* Ti2InN MAX phase: r2SCAN Allen-Dynes logarithmic average frequency ω_ln calculated with the r2SCAN functional 27.7 meV, London magnetic penetration depth of the defect-free crystal from r2SCAN 70 nm, r2SCAN superconducting coherence length in the clean limit 309 nm, superconducting gap variation over the Fermi surface (r2SCAN) 118 %, r2SCAN product λ⟨ω²⟩ of EPC constant and mean square phonon frequency 542 meV²